Calculated properties

| Compound | Theory | γ_int [J m⁻²] |
|---|---|---|
| Rh2Sn/AlN(000-1) metal-semiconductor junction | DFT (r2SCAN) | 2.27 |
| ScNi/AlSb(001) metal-semiconductor junction | DFT (r2SCAN) | -0.07 |
| ScSi/Si(001) metal-semiconductor junction, with O segregation | DFT (r2SCAN) | 0.06 |
| ZrB2/BP(110) metal-semiconductor junction | DFT (r2SCAN) | 2.74 |